Calculated properties

compound; symmetry; functional; remark; result
tetragonal AlCu2La2; P4/mbm, #127; r²SCAN; -; "energy above hull 45 meV/atom; cohesive energy 4.11 eV/atom; states at Fermi level 0.68 per eV per atom; unenhanced Sommerfeld coefficient 8.00 mJ/(mol K²); density 6.18 g/cm³"
Sr2AlRhO6; Fm-3m; r²SCAN; -; "energy above hull 0.0 meV/atom; cohesive energy 5.39 eV/atom; states at Fermi level 0.29 per eV per atom; unenhanced Sommerfeld coefficient 6.7 mJ/(mol K²); density 5.87 g/cm³"
monoclinic Co2Ag3Cl8; C2/m, #12; r2SCAN+U; -; "energy above hull 52 meV/atom; states at Fermi level 0.54 per eV per atom; unenhanced Sommerfeld coefficient 16.4 mJ/(mol K²); density 3.93 g/cm³"
amorphous 58.7Ta2O5–41.3TeO2 (mol%); -; r2SCAN+rVV10; a learned potential made the glass; "vibrational entropy at 300 K 2.54 k_B per atom; zero-point energy 69.5 meV/atom"